{"formula": "UCuAs2", "sg": "P4/nmm", "xc": "PET-OMat-S (machine-learned potential)", "cell volume V (8 atoms) [Å³]": 150.0, "volume per atom [Å³]": 18.75}
{"formula": "MnFeAlB2", "sg": "C2/m", "xc": "r2SCAN", "unit-cell volume (Z = 4) [Å³]": 181.6, "volume per atom [Å³]": 9.080}
{"formula": "CsMgRbF4", "sg": "I4mm, #107", "xc": "PBEsol", "unit cell volume (14 atoms) [Å³]": 241.9, "volume per atom [Å³]": 17.28}
{"formula": "zinc-blende ZnS", "xc": "PBEsol", "unit cell volume (Z = 4) [Å³]": 153.9}
{"formula": "HgPb5Se6", "sg": "C2/m, #12", "xc": "GFN1-xTB (tight binding)", "volume of the conventional unit cell (Z = 2) [Å³]": 612.0}
{"formula": "ZnNa6Se3S", "sg": "P63mc, #186", "xc": "r2SCAN", "unit-cell volume (Z = 2) [Å³]": 516.0}
{"formula": "Na3AsS4 (sodium tetrathioarsenate)", "sg": "Pmn21, #31", "xc": "HSE06", "unit cell volume (16 atoms) [Å³]": 435.3, "volume per atom [Å³]": 27.21}
{"formula": "BPO4", "sg": "P61", "xc": "r2SCAN", "cell volume V (Z = 6) [Å³]": 389.2}
{"formula": "HgFeCd2Te4", "sg": "Pmm2, #25", "xc": "MACE-MPA-0 (machine-learned potential)", "unit cell volume [Å³]": 276.1, "number of formula units Z": 1, "volume per atom [Å³]": 34.52}
{"formula": "Zr2SrBaO6", "sg": "R3m, #160", "xc": "r2SCAN", "cell volume V (hexagonal axes) [Å³]": 438.1, "number of formula units Z": 3}
{"formula": "CdCl2", "sg": "R-3m", "xc": "PBEsol+D3", "unit cell volume (hexagonal axes, 9 atoms) [Å³]": 213.0, "volume per atom [Å³]": 23.67}
{"formula": "LaAgSb2", "sg": "P4/nmm", "xc": "BLYP", "unit cell volume [Å³]": 234.9, "number of formula units Z": 2}
{"formula": "Pt12VTa3", "sg": "Fmm2, #42", "xc": "PBEsol", "volume of the unit cell [Å³]": 970.3, "number of atoms in the cell": 64, "volume per atom [Å³]": 15.16}
{"formula": "ZnCuPt2", "sg": "Fm-3m, #225", "xc": "PBEsol", "unit cell volume (Z = 4) [Å³]": 216.4}
{"formula": "SnMnF6", "sg": "R-3, #148", "xc": "HSE06", "unit-cell volume (hexagonal axes) [Å³]": 388.6, "number of atoms in the cell": 24}
{"formula": "CuInMg", "sg": "P4/nmm, #129", "xc": "PET-MAD-S 1.6 (machine-learned potential)", "unit cell volume (Z = 2) [Å³]": 112.0}
{"formula": "Zn4FeHf", "sg": "F-43m, #216", "xc": "SevenNet-l3i5 (machine-learned potential)", "unit cell volume [Å³]": 348.9, "number of atoms in the cell": 24, "volume per atom [Å³]": 14.54}
{"formula": "Pt2BaAs", "sg": "I-42d, #122", "xc": "PBEsol", "unit cell volume (16 atoms) [Å³]": 432.7}
{"formula": "NiCoNb2", "sg": "Pmmm, #47", "xc": "PBE", "cell volume [Å³]": 56.69, "number of atoms in the cell": 4}
{"formula": "Zr5C4", "sg": "R-3m", "xc": "r2SCAN", "conventional cell volume (hexagonal axes, 27 atoms) [Å³]": 393.4}
{"formula": "Sc2Ge2Te5", "sg": "P-3m1, #164", "xc": "rev-vdW-DF2", "unit cell volume (9 atoms) [Å³]": 256.8}
{"formula": "Li2TeIBr5", "sg": "Cm, #8", "xc": "PBEsol+D3(BJ)", "volume of the conventional unit cell (Z = 2) [Å³]": 474.3}
{"formula": "Ti2TaTe6", "sg": "P-31m", "xc": "r2SCAN+rVV10", "conventional cell volume [Å³]": 246.8, "number of formula units Z": 1}
{"formula": "AuCdSb", "sg": "P213", "xc": "PET-MAD-S 1.6 (machine-learned potential)", "volume of the unit cell [Å³]": 296.2, "number of formula units Z": 4}